Computed values

Formula	Space group	Case	Method	Remark	Result
copper divanadate	C2/m, #12	-	r2SCAN	-	44 component of the elastic stiffness tensor in Voigt notation 62.7 GPa; 55 component of the elastic stiffness tensor in Voigt notation 37.1 GPa; 66 component of the elastic stiffness tensor in Voigt notation 15.0 GPa; 15 component of the elastic stiffness tensor in Voigt notation 9.3 GPa; 25 component of the elastic stiffness tensor in Voigt notation 27.8 GPa; 35 component of the elastic stiffness tensor in Voigt notation 47.4 GPa
bcc Na (100)/rock-salt NaI (100) interface	-	-	r²SCAN+rVV10	this method failed a lab check: work of separation	work of separation 0.142 J/m2
ClLaO3Te	Pnma, #62	-	r2SCAN	-	EFG Vzz (La) -12.1 ×10²¹ V/m²; La-site field-gradient asymmetry parameter 0.53; magnitude of the La quadrupole coupling constant 60.1 MHz; highest NQR transition frequency for La 12.5 MHz; EFG Vzz (Te) -46.0 ×10²¹ V/m²; Te-site field-gradient asymmetry parameter 0.26
hexagonal Sm (0001)/rhombohedral LiTaO3 (11-20) interface	-	-	r²SCAN+rVV10	-	closest atomic contact across the interface 2.25 angstrom; interface dipole potential -1.07 eV
MgMn3Ni2O8	Imm2, #44	-	r²SCAN+U	-	net magnetic moment μ 0.5 μ_B/atom
Al3Au6Y2	R-3c, #167	-	r2SCAN	-	real part of the dielectric constant at a wavelength of 633 nm -6.7; imaginary part of the dielectric constant at a wavelength of 633 nm 16
hexagonal Ta3AlC2 (0001)/cubic YMg (110) interface, lattice match 2	-	-	r²SCAN+rVV10	-	work of separation 3.27 J/m2; closest atomic contact across the interface 2.93 angstrom; contact potential difference Φ(Ta3AlC2) − Φ(YMg) 1.31 eV
GeNb2O8Sr	C2/m, #12	under biaxial strain of -3% in the (001) plane	N12	-	strain-induced change in total energy 12.15 meV per atom; average in-plane normal stress (+ tensile, − compressive) -3.771 GPa